Calculated properties

tetragonal LaIrGe<sub>3</sub> (space group #107) | SevenNet-0 (machine-learned potential) | volume of the unit cell (10 atoms): 204.0 Å³ | volume per atom: 20.40 Å³
Ca3WO6 (space group R3) | GGA-PBEsol | unit-cell volume (hexagonal axes, 30 atoms): 394.8 Å³
cubic Ba<sub>2</sub>ZnTeO<sub>6</sub> (space group #225) | DFT-LDA | unit cell volume (40 atoms): 515.1 Å³
rhombohedral MoTeO<sub>6</sub> (space group #148) | r²SCAN | conventional cell volume (hexagonal axes, 24 atoms): 289.4 Å³
CdZnS2 (space group P4/mmm) | PET-OMAD-S (machine-learned potential) | unit-cell volume: 71.82 Å³ | number of formula units Z: 1
tetragonal Ta<sub>5</sub>Co<sub>4</sub>Mo (space group #123) | EAM (force field) | unit cell volume: 147.6 Å³ | number of atoms in the cell: 10
orthorhombic Zr<sub>3</sub>O<sub>3</sub>N<sub>2</sub> (space group #63) | r²SCAN | volume of the unit cell (32 atoms): 458.6 Å³ | volume per atom: 14.33 Å³
trigonal Ga<sub>2</sub>AlN<sub>3</sub> (space group #156) | PET-OMat-S (machine-learned potential) | volume of the conventional unit cell: 68.29 Å³ | number of formula units Z: 1 | volume per atom: 11.38 Å³
trigonal TiSiC<sub>2</sub> (space group #156) | GGA-PBEsol | cell volume: 139.4 Å³ | number of atoms in the cell: 12
L12 Pt<sub>3</sub>Sn | PET-MAD-S 1.6 (machine-learned potential) | volume of the unit cell (Z = 1): 64.86 Å³
orthorhombic LiAg<sub>3</sub>TiSe<sub>2</sub>S<sub>2</sub> (space group #35) | r²SCAN | unit cell volume: 437.8 Å³ | number of formula units Z: 2 | volume per atom: 24.32 Å³
BaLaAgS3 (space group P21/m) | GGA-PBEsol | volume of the conventional unit cell (12 atoms): 291.5 Å³ | volume per atom: 24.30 Å³